Computed values

Ag2AuGaF6 (No. 14) was studied in r2SCAN+rVV10, where its volume of the unit cell equals 273.6 Å³, its number of atoms in the cell equals 20 and its volume per atom equals 13.68 Å³. Li9V5Si2O16 (No. 2) was studied in r2SCAN+U, where its volume of the unit cell equals 272.0 Å³ and its number of formula units Z equals 1. Ge2N (No. 164) was studied in DFT (r2SCAN), where its volume of the unit cell equals 96.12 Å³ and its number of formula units Z equals 2. CaZnUO5 (No. 15) was studied in DFT (r2SCAN), where its volume of the unit cell equals 465.6 Å³ and its number of formula units Z equals 4. ZrFeRu4 (No. 216) was studied in DFT-PBEsol, where its volume of the unit cell (Z = 4) equals 364.7 Å³. Within revTPSS, TaIr2 (No. 227) is found to have a volume of the unit cell (Z = 8) of 376.7 Å³ and a volume per atom of 15.70 Å³. Within DFT-PBEsol, Heusler MnNi2Ge is found to have a volume of the unit cell (Z = 4) of 187.5 Å³. Within r2SCAN0, cubic perovskite CsCdF3 (No. 221) is found to have a volume of the unit cell (5 atoms) of 88.40 Å³ and a volume per atom of 17.68 Å³. Ti5ZnSn2 (No. 139) was studied in DFT-PBEsol, where its volume of the unit cell (16 atoms) equals 274.8 Å³ and its volume per atom equals 17.18 Å³. D8₈ Mn5Si3 was studied in hybrid DFT (HSE06), where its volume of the unit cell (Z = 2) equals 219.5 Å³. SnVO2 (P21/c) was studied in r2SCAN+U+rVV10, where its volume of the unit cell (Z = 16) equals 960.0 Å³ and its volume per atom equals 15.00 Å³. Within r2SCAN+rVV10, Mg3TiSe5 (C2/m) is found to have a volume of the unit cell (Z = 4) of 778.0 Å³ and a volume per atom of 21.61 Å³. Within HSE06+D3, LiMoSe2 (No. 2) is found to have a volume of the unit cell (Z = 4) of 261.9 Å³ and a volume per atom of 16.37 Å³. Within DFT-PBEsol, HfW2TiSi4 (Pm) is found to have a volume of the unit cell (8 atoms) of 118.9 Å³. CuPtO2 (No. 47) was studied in DFT (r2SCAN), where its volume of the unit cell equals 47.56 Å³, its number of formula units Z equals 1 and its volume per atom equals 11.89 Å³. Within DFT (r2SCAN), Fe4Co3Mn (No. 47) is found to have a volume of the unit cell (Z = 1) of 93.19 Å³ and a volume per atom of 11.65 Å³. Within r2SCAN+rVV10, Sn5Sb4Te3 (P3m1) is found to have a volume of the unit cell of 359.9 Å³ and a number of atoms in the cell of 12. Within DFT (r2SCAN), LuPt7 (No. 225) is found to have a volume of the unit cell of 511.0 Å³ and a number of formula units Z of 4. Within DFT-PBEsol, Nb3Zn2In (P4/mmm) is found to have a volume of the unit cell (Z = 1) of 99.80 Å³. Within DFT (r2SCAN), Ni3TlBiS2 (R-3m) is found to have a volume of the unit cell (hexagonal axes) of 367.7 Å³, a number of atoms in the cell of 21 and a volume per atom of 17.51 Å³. half-Heusler TiPtGe (No. 216) was studied in r2SCAN+D3(BJ)-ATM, where its volume of the unit cell equals 208.6 Å³, its number of formula units Z equals 4 and its volume per atom equals 17.39 Å³. K2SrMn2F8 (No. 166) was studied in PBE+U, where its volume of the unit cell (hexagonal axes, 39 atoms) equals 732.8 Å³. Within hybrid DFT (HSE06), Sr2InSbO6 (No. 12) is found to have a volume of the unit cell (Z = 2) of 266.6 Å³. Within PET-MAD-S 1.6 (machine-learned potential), TaSe4 (No. 124) is found to have a volume of the unit cell (Z = 2) of 229.6 Å³.